{"formula": "PbMg4Se2Te3", "sg": "I-4m2", "xc": "AM05", "remark": "doubtful: it includes the strain energy of another functional's geometry", "ΔEf [eV per atom]": -0.79}